Calculated properties

Q: What does r2SCAN meta-GGA give for Ag₈Sb₅As₃S₁₆ (P1, No. 1)?
A: The closest As–S contact distance is 2.25 Å, the closest Sb–S contact distance is 2.45 Å and the closest Ag–S contact distance is 2.57 Å.

Task: estimate the r2SCAN meta-GGA result for Y₂GeO₅ (P2₁/c, No. 14).
Answer: closest Ge–O contact distance 1.73 Å and closest Y–O contact distance 2.22 Å

Task: estimate the r2SCAN meta-GGA result for CuPdSe₄ (C2/m, No. 12).
Answer: closest Cu–Se contact distance 2.38 Å and closest Pd–Se contact distance 2.51 Å

Q: What does r2SCAN+U+rVV10 give for Rb2VI4Br2 (C2/m)?
A: The closest V–Br contact distance is 2.39 Å, the closest V–I contact distance is 2.79 Å and the closest Rb–Br contact distance is 3.63 Å.